Computed values

crystal	space group	system	theory	remark	magnetic moment [μ_B/atom]
Sr₅Bi₂Te₂Se₆	P3̄m1	-	r2SCAN+rVV10	-	0.00
Mn₂SnV₃(PO₄)₆	P1	-	r2SCAN+U	-	0.00
YRuSi	Pnma	-	r2SCAN meta-GGA	-	0.00
Zr₂Cr₄Ge₃C₃	C2/c	-	r2SCAN meta-GGA	-	0.00
VCl2	C2/m	+4.5% shear strain between [010] and [001]	HSE06+D3(BJ)	-	0.00
PtTl	P63/mmc	-	r2SCAN meta-GGA	-	0.00
CoTi₃Te₆	R3̄	-	r2SCAN meta-GGA	-	0.09
ZrCl₃	P6₃/mcm	-	optB88-vdW	-	0.00
zinc-blende MgSe	-	-	HSE06+D3	-	0.00
Ba₂GdSbO₆	Fm3̄m	-	PBEsol+SOC	-	0.70
CuRh2O6	Pmn21	-	r2SCAN meta-GGA	-	0.00
MgZrTi	Cmcm	-	r2SCAN meta-GGA	-	0.00
MgPd₂Si	Pnma	-	r2SCAN+rVV10	-	0.00
BaAs₂P	C2	-	r2SCAN+rVV10	-	0.00
Ca₂CuO₃	Immm	-	PBE+D3	in its own antiferromagnetic order	0.00
CoAlO₃	R3̄	-	r2SCAN meta-GGA	-	0.00